Simulation summary

- Hg₂Cd [No. 139]: rev-vdW-DF2 unit-cell volume (6 atoms) 143.0 Å³, volume per atom 23.83 Å³
- Mg₄AgAu₃ [No. 166]: r2SCAN meta-GGA unit-cell volume (hexagonal axes) 422.6 Å³, number of formula units Z 3